According to SevenNet-0 (machine-learned potential), ZnSiO3 (space group #161) has a Voigt–Reuss–Hill shear modulus of 118.0 GPa, a polycrystalline Young's modulus (Hill) of 299.2 GPa, a C11 of 438.5 GPa, a C12 of 186.6 GPa, a C13 of 100.3 GPa and a C33 of 325.9 GPa. According to r2SCAN+rVV10, La2GaSb4 (space group #115) has a real part of the dielectric function at 633 nm of 10 and a dielectric loss factor ε″ at 633 nm wavelength of 14.